First-principles data

- Sr3Ge2B6O16 (space group P-1), B on Ge's site, in the growth that favours it most: r2SCAN with HSE06 band edges (remark: further charges may be stable) defect formation energy at the valence band maximum (q = +1) 1.52 eV, defect formation energy at the valence band maximum (q = -1) 3.24 eV